We ran r²SCAN+rVV10 on NaF(100) on top of CaTa4O11(10-12) and found that its ideal work of separation is 0.685 J m⁻², its shortest nearest-neighbour distance across the interface is 2.10 Å and its interface dipole is -1.77 eV.
We ran r²SCAN on GaFe6Ge (P4/mmm) and found that its real dielectric function ε1(633 nm) is 0.58 and its absorptive part ε2 of the complex permittivity for 633 nm light is 18.
When TaTiGe (Pmmn) is calculated with GGA-PBEsol, the average volume per atom is 17 A^3/atom.
When InMnMgS4 (Imma) is calculated with r²SCAN, the 3d orbital population per Mn atom (occupied states) is 5.2, the centre of gravity of the occupied Mn 3d states with respect to the Fermi energy is -3.53 eV, the 5s orbital population per In atom (occupied states) is 0.9, the centre of gravity of the occupied In 5s states with respect to the Fermi energy is -6.99 eV, the 5p orbital population per In atom (occupied states) is 1.6 and the 3p orbital population per S atom (occupied states) is 4.9.
We ran r²SCAN on Ga4Ni4Y3 (Immm) and found that its Fermi-level DOS projected onto Y 4d orbitals (per eV per Y atom) is 0.68, its Fermi-level DOS projected onto Ni 3d orbitals (per eV per Ni atom) is 0.52, its Fermi-level DOS projected onto Ga 4s orbitals (per eV per Ga atom) is 0.031 and its Fermi-level DOS projected onto Ga 4p orbitals (per eV per Ga atom) is 0.47.
We ran r²SCAN on V3CoN (Cmcm) and found that its minimum V–N interatomic distance is 1.98 Å and its minimum V–Co interatomic distance is 2.44 Å.
When Ba3SiS5 (Pnma) (evaluated at temperature T = 300 K) is calculated with r²SCAN+rVV10, the 3rd-order/2nd-order force ratio in percent for thermal displacements with classical statistics is 18, the four-phonon share of heat-carrying phonon scattering in per cent is 7 and the Wigner coherence term as a percentage of total κL is 15.
We ran r²SCAN+rVV10 on amorphous Hf0.67Zr0.33O1.607N0.262 (remark: a learned potential made the glass) and found that its average BEC of Hf is 4.99 e, its average BEC of N is -3.17 e, its average BEC of O is -2.61 e and its average BEC of Zr is 5.08 e.
When Zn4Cd4S7Se (P3m1) (same cell size and shape as Mg4Zn4S7Se) is calculated with HSE, the theoretical bandgap is 1.9 eV.
We ran r²SCAN+rVV10 on InBi2Tl3Te6 (C2/m) and found that its average QTAIM charge of Tl is 0.44 e, its average QTAIM charge of Bi is 0.82 e, its average QTAIM charge of In is 0.92 e and its average QTAIM charge of Te is -0.65 e.
We ran r²SCAN on Sc6SiP2Se3 (C2/m) and found that its 3d orbital population per Sc atom (occupied states) is 1.8, its centre of gravity of the occupied Sc 3d states with respect to the Fermi energy is -3.12 eV, its 3p orbital population per Si atom (occupied states) is 3.4, its centre of gravity of the occupied Si 3p states with respect to the Fermi energy is -2.09 eV, its 3p orbital population per P atom (occupied states) is 4.1 and its centre of gravity of the occupied P 3p states with respect to the Fermi energy is -3.48 eV.
We ran r²SCAN on Ni9ZrSb2 (P4/mmm) and found that its Fermi-level DOS projected onto Zr 4d orbitals (per eV per Zr atom) is 0.28, its Fermi-level DOS projected onto Ni 3d orbitals (per eV per Ni atom) is 0.62, its Fermi-level DOS projected onto Sb 5s orbitals (per eV per Sb atom) is 0.015 and its Fermi-level DOS projected onto Sb 5p orbitals (per eV per Sb atom) is 0.56.
When Ga2B2As3Sb (P3m1) (-2% biaxial strain in the (10-10) plane) is calculated with PET-MAD-S 1.6 (machine-learned potential), the average volume per atom is 19 A^3/atom.
We ran r²SCAN+rVV10 on InCu2BaSe4 (I-42m) and found that its average atomic basin volume of barium from Bader analysis is 25.6 Å^3, its average atomic basin volume of copper from Bader analysis is 17.2 Å^3, its average atomic basin volume of indium from Bader analysis is 19.2 Å^3 and its average atomic basin volume of selenium from Bader analysis is 30.0 Å^3.
We ran HSE on Sn on In's site in Ba2InSbO6 (Fm-3m) and found that its (+/0) CTL above the VBM is 2.62 eV and its (+/0) CTL below the CBM is 0.00 eV.
When CdHgTe2 (I-42d) (evaluated at temperature T = 300 K) is calculated with r²SCAN+rVV10, the median mean free path (MFP) of heat-conducting phonons is 10 nm, the median velocity of the phonons responsible for heat conduction is 1.4 km/s and the median lifetime of the phonons responsible for heat conduction is 11 ps.